DFT results

We ran LAK on InSc4N5 [I4/m] and found that its hole conductivity effective mass (directional harmonic mean) is 0.473 m₀.

We ran DFT-r2SCAN on CsZn4P2As [P4/mmm] and found that its hole conductivity effective mass (directional harmonic mean) is 0.334 m₀.